LiSr4Si4N8F (P4nc)
functional: r²SCAN
spontaneous polarization: 2.9 μC/cm²
upper limit of the energy barrier to polarisation reversal: 2.4 meV per atom
potential-well depth of the polar phase (upper limit): 2.4 meV per atom
upper bound on the theoretical polarization switching field: 15.4 MV/cm
energy of the nonpolar reference structure relative to the polar phase: 2.4 meV per atom

Sr2ZnHfS5 (Cmc21)
functional: r²SCAN
spontaneous polarization: 28.1 μC/cm²
upper limit of the energy barrier to polarisation reversal: 68.8 meV per atom
potential-well depth of the polar phase (upper limit): 68.8 meV per atom
upper bound on the theoretical polarization switching field: 33.0 MV/cm
energy of the nonpolar reference structure relative to the polar phase: 68.8 meV per atom